Computed values

Formula  Symmetry  Method  Energy above hull [meV/atom]  Cohesive energy [eV/atom]  States at Fermi level [per eV per atom]  Unenhanced Sommerfeld coefficient [mJ/(mol K²)]  Density [g/cm³]  Formation energy with spin-orbit coupling [eV/atom]
LiTa2H6  C2/m, no. 12  r2SCAN  0.0  3.74  0.27  5.67  9.06  -0.240